Computed values

| Crystal | Space group | Functional | Mean carrier speed at the Fermi energy [10⁵ m/s] |
|---|---|---|---|
| L10 CuNi | P4/mmm | MS2 | 3.481 |